Calculated properties

SiSSe [Ima2] / rev-vdW-DF2 / conventional cell volume (Z = 4): 315.2 Å³
B3PAsSb [P3m1] / LAK / conventional cell volume (Z = 1): 89.12 Å³ / volume per atom: 14.85 Å³